Computed values

graphite (carbon) (P6_3/mmc) | GFN1-xTB (tight binding) | volume of the conventional unit cell: 34.22 Å³ | number of atoms in the cell: 4
tetragonal MgHg4Se4Te (I-4m2) | r2SCAN+D3(BJ) | volume of the conventional unit cell (20 atoms): 589.6 Å³
monoclinic CaSbO2Cl (P2_1/m) | PBEsol+D3(BJ) | volume of the conventional unit cell: 178.7 Å³ | number of atoms in the cell: 10
trigonal silver indium molybdate (P-3m1) | r2SCAN | volume of the conventional unit cell: 191.6 Å³ | number of atoms in the cell: 12